{"compound": "Ni6Si5", "space_group": "P2_1/m, #11", "method": "r²SCAN", "states at the Fermi level [per eV per atom]": 0.16}
{"compound": "Ni6Ga8Si", "space_group": "R-3, #148", "method": "r²SCAN", "states at the Fermi level [per eV per atom]": 0.23}